| compound | space group | functional | remark | total spin moment [μB/formula unit] |
|---|---|---|---|---|
| RbGe2F5 | Ima2 | r2SCAN+rVV10 | - | 0.00 |
| Ce2IrFeSi2 | P-4m2 | r²SCAN | doubtful; another spin order may be lower | 1.52 |
| Ni₇Au₂ | P3̄1m, No. 162 | GAM | - | 4.60 |
| Ca₂(CN₂)Cl₂ | C2/m, No. 12 | r2SCANh | - | 0.00 |
| Fe₃GeAl₂ | P4/mmm, No. 123 | HSE06 | doubtful: the cell isn't fully relaxed; another spin order may be lower | 7.49 |
| Fe₆Ga | R3̄m, No. 166 | LDA | - | 14.30 |
| Bi2AlO5 | P1 | r2SCAN+rVV10 | - | 0.00 |
| Tl₂UCl₆ | P2₁/c, No. 14 | r2SCAN+U | - | 2.00 |
| TiTcO₄ | C2/m, No. 12 | r²SCAN | - | 0.00 |
| Ti₄FeGe₃ | I4/mcm, No. 140 | PBEsol | - | 0.00 |
| HgSnF₇ | P1, No. 1 | optB86b-vdW | the magnetic order is undecided | 1.00 |
| GdCdAlTiO₆ | P1̄, No. 2 | r2SCAN+U | - | 0.00 |